Calculated properties

the study of doping limits (r²SCAN+rVV10, against HSE06's band edges) run on Bi₃SbTe₆ (R-3m, #166) finished: CBM energy minus n-type Fermi-level pinning energy = 0.01 eV, p-type pinning energy relative to the VBM = -0.26 eV
r2SCAN run on Hf2TiC3 (Pnma) finished: plasma frequency = 3.29 eV, rms electron group velocity at EF = 6.26 ×10⁵ m/s, resistivity–mean free path product (ρλ) = 30.4 ×10⁻¹⁶ Ω m², min. plasma freq. = 3.15 eV, ħω_p (max) = 3.39 eV, product of resistivity and electron mean free path along the most favourable axis = 29.1 ×10⁻¹⁶ Ω m²
r2SCAN run on CsTh₂(PO₄)₃ (C2/c, #15) finished: modulus of rigidity = 46.9 GPa, Young modulus = 121 GPa, Poisson ratio (ν) = 0.29, density = 5.84 g/cm^3, bulk modulus B = 96.6 GPa, universal anisotropy index (5G_V/GR + KV/KR − 6) = 0.57; vs observed: CsTh2(PO4)3 (monoclinic, Cc): density = 6.014 g/cm³ (X-ray diffraction)
r²SCAN+rVV10 run on Fe4Co (Fmmm) finished: magnetization M = 2.49 μ_B/atom
HSE06 run on HfSiO₄ (hafnium silicate) (I4₁/amd, #141), Si–Al complex (Si(Hf)–Al(Si)) (remark: Al_Si–Si_Hf(+1) can rearrange into a lower defect; Al_Si–Si_Hf can rearrange into a lower defect; the host may rearrange around Al_Si–Si_Hf(+1)) finished: complex binding energy (energy released on pairing) for Al(Si)× + Si(Hf)• ⇌ (Al(Si)-Si(Hf))• = 0.95 eV
PET-OMat-S (machine-learned potential) run on NbWMo₆ (P4/mmm, #123) finished: V/N = 16.1 Å³/atom
r²SCAN+rVV10 run on Ba₂CaGa₂As₄ (C2/m, #12), absolute temperature 300 K finished: lattice thermal conductivity along the a axis = 1.5 W/(m·K), lattice thermal conductivity along [010] = 3.0 W/(m·K), lattice thermal conductivity along the c axis = 1.4 W/(m·K)
r2SCAN run on SrAg2TiF8 (P2/m) finished: mean net atomic charge of Ag from Bader analysis = 0.81 e, mean net atomic charge of Sr from Bader analysis = 1.75 e, mean net atomic charge of Ti from Bader analysis = 2.53 e, mean net atomic charge of F from Bader analysis = -0.74 e
r2SCAN run on Pb₆S₂SeTe₃ (C2, #5), neutral O interstitial defect (Oᵢ), supercell size: 36 atoms finished: maximum atomic displacement in the host lattice = 0.529 Å
r2SCAN run on Zn₃InAlO₆ (R3m, #160), absolute temperature 300 K finished: lattice thermal conductivity along the a axis = 31 W/(m·K), lattice thermal conductivity along [010] = 31 W/(m·K), lattice thermal conductivity along the c axis = 15 W/(m·K)
r²SCAN+rVV10 run on S₄I₂O₁₅ (P1, #1) finished: CBM effective mass = 1.40 m_0
the bands' velocities (r²SCAN, with PBEsol's spin-orbit correction) run on Sc₄TaRu₅ (R-3m, #166), spin-orbit: if heavy finished: unscreened free-carrier plasma energy (r2SCAN meta-GGA, any SOC correction included) = 5.58 eV
r²SCAN+U run on Cu3Mn4ThO12 (Im-3) (remark: metallic, and in good metals electrons carry most of the heat) finished: B/G ratio = 2.36, longitudinal sound velocity = 6.91 km/s, S-wave velocity VS = 3.60 km/s, vm = 4.02 km/s, θD = 556 K, glass limit of κ_lat = 1.7 W/(m·K)
r²SCAN+U shifted to the HSE06 gap run on Ba₄Mn₂O₇ (Cmce, #64) finished: n∞ = 2.11, high-frequency dielectric constant = 4.47, real part of the complex refractive index at 589 nm = 2.21, birefringence in the long-wavelength limit = 0.041, double refraction for 589 nm light = 0.022, Abbe's number = 13
r²SCAN+rVV10 run on ReNClF₅ (P2₁/m, #11) finished: b-axis hole mass mh,b = 3.5 m_0, hole effective mass along a direction 12° from [101] = 5.6 m_0, hole effective mass along a direction 5° from [10−1] = 11 m_0
HSE06 run on Pb₂CdO₂F₂ (C2/m, #12) finished: theoretical min. direct gap = 3.45 eV, theoretical band gap in the presence of spin-orbit coupling = 3.20 eV, theoretical smallest direct gap including spin–orbit coupling (SOC) = 3.35 eV
r²SCAN shifted to the HSE06 gap with spin–orbit coupling run on W₃MoSe₄S₄ (P-6m2, #187) finished: n∞ = 3.45, high-frequency dielectric constant = 11.9, real part of the complex refractive index at 589 nm = 4.25, birefringence in the long-wavelength limit = 0.733, double refraction for 589 nm light = 1.479, lowest photon energy with direct absorption coefficient α_dir ≥ 1 μm⁻¹ = 1.74 eV
r²SCAN+rVV10 run on iron(110)/gallium nitride (11−20) (remark: this method failed its lab check) finished: work of separation = 2.65 J m-2, work of adhesion Wad (at most 2γ_metal) = 2.65 J m-2, equilibrium wetting angle θeq = 94 °
r²SCAN+rVV10 run on HoAgTe2 (P-421m), at 300 K finished: phonon frequency below which 50% of the heat is carried for a grain size of 100 nm = 32 cm^-1, phonon frequency below which 90% of the heat is carried for a grain size of 100 nm = 90 cm^-1
r2SCAN run on Y₂NiSn₆ (Cmmm, #65) finished: Ni–Sn nearest-neighbor distance = 2.67 Å, shortest Sn–Sn bond length = 2.93 Å, Y–Sn nearest-neighbor distance = 3.17 Å
PBEsol run on PtPdIn (C2/m, #12) finished: softest optical mode frequency at q = 0 (negative if unstable) = 74.05 cm^-1
r2SCAN run on MgSn (R-3m, #166) finished: C11 = 66.7 GPa, C12 = 36.5 GPa, C13 = 34.7 GPa, C33 = 109 GPa, C44 = 34.0 GPa, C14 = -5.0 GPa
r2SCAN run on Co₇Ni₂ (P-31m, #162) finished: interband ε2 at 3 eV = 19, interband ε2 at 5 eV = 4.0
r²SCAN+U+rVV10 run on C12H24Ba2Cl2N4NiO18 (P-1) finished: Bader volume averaged over Ba sites = 24.2 Å3, Bader volume averaged over Ni sites = 9.0 Å3, Bader volume averaged over C sites = 7.4 Å3, Bader volume averaged over O sites = 17.5 Å3, Bader volume averaged over N sites = 13.6 Å3, Bader volume averaged over H sites = 2.7 Å3